DFT results

PET-OMAD-S (machine-learned potential) gives the titanium niobium carbide Ti2Nb4C3 (P-3m1) a unit cell volume of 121.4 Å³ and a number of atoms in the cell of 9.

PET-MAD-S 1.6 (machine-learned potential) gives K3BrO (Pm-3m) a cell volume V of 140.0 Å³, a number of atoms in the cell of 5 and a volume per atom of 27.99 Å³.

r2SCAN meta-GGA gives perovskite GeMgO3 (Pnma) a unit cell volume (20 atoms) of 183.4 Å³.

AM05 predicts that the magnesium zinc mercury telluride Mg2ZnHgTe4 (Pm) has a cell volume of 259.3 Å³, a number of formula units Z of 1 and a volume per atom of 32.41 Å³.